First-principles data

Compound; Space group; Functional; Photon-energy span of the optically clear window above the lowest-lying plasmon mode [eV]; Width of the energy window where the principal components of Re ε differ in sign [eV]; CIE 1976 a,b chroma; Perceptual lightness L*; a* (CIE 1976 L*a*b*); CIELAB b*
rutile tantalum(IV) oxide; P4_2/mnm; r2SCAN meta-GGA; 0.97; 1.77; 0.00; 66; 0.00; 0.00
SnNa4Sb3; Pmm2; r2SCAN+rVV10; 1.59; 1.26; 2; 80; -2; 1
Ni2Na2KN2; Immm; r2SCAN+rVV10; 0.19; 2.97; 2; 69; 2; 0.00
AuK2; Pnma; r2SCAN meta-GGA; 0.61; 0.00; 65; 69; -5; 65
Rb2PdH3; Immm; r2SCAN+rVV10; 0.85; 1.81; 1; 60; -1; 1
AuRbC4; Pmma; r2SCAN+rVV10; 0.00; 0.91; 4; 57; 2; -3
Be4CaKAs4; Cmmm; r2SCAN meta-GGA; 1.36; 1.36; 14; 48; -4; -13
TcRbO3; Pm-3m; r2SCAN meta-GGA; 0.00; 0.00; 47; 46; 45; -12